First-principles data

According to GGA-PBEsol, cubic ZrNi4In in F-43m has a unit cell volume of 318.5 Å³ and a number of formula units Z of 4. At the r²SCAN level, cubic MgCd3Te4 in P-43m shows a unit cell volume of 279.0 Å³ and a number of formula units Z of 1. At the r²SCAN+rVV10 level, monoclinic Ba6BiSe2I3 in C2/m shows a unit cell volume of 978.5 Å³ and a number of atoms in the cell of 24. According to r²SCAN+U, triclinic La2CrO2Br4 in P-1 has a unit cell volume of 442.3 Å³ and a number of formula units Z of 2. At the r²SCAN level, orthorhombic Ba3Ag4Cd4 in Immm shows a unit cell volume of 618.6 Å³ and a number of formula units Z of 2. At the r²SCAN level, hexagonal HfPtSi in P-62m shows a unit cell volume (Z = 3) of 144.5 Å³. At the PET-OMAD-S (machine-learned potential) level, tetragonal Rb2TaSCl5 in I4mm shows a unit cell volume of 499.8 Å³ and a number of atoms in the cell of 18. According to r²SCAN, orthorhombic GeSiO4 in Cmmm has a unit cell volume of 102.6 Å³, a number of formula units Z of 2 and a volume per atom of 8.550 Å³. According to r²SCAN, orthorhombic ScPtAl in Pnma has a unit cell volume (12 atoms) of 209.6 Å³. According to r²SCAN, CaSn5Te6 in C2/m has a unit cell volume of 782.2 Å³, a number of atoms in the cell of 24 and a volume per atom of 32.59 Å³. At the GGA-PBE level, cubic Na8VBi4 in Fd-3m shows a unit cell volume of 3336 Å³ and a number of formula units Z of 8. At the r²SCAN level, monoclinic Cu2AlSe3 in Cc shows a unit cell volume of 508.1 Å³, a number of atoms in the cell of 24 and a volume per atom of 21.17 Å³.